| Compound | Space group | Method | Interband part of Im ε(ω) at a photon energy of 3 eV | Interband part of Im ε(ω) at a photon energy of 5 eV |
|---|---|---|---|---|
| GeSiSe3 | P-31m | r2SCAN+rVV10 | 6.6 | 12 |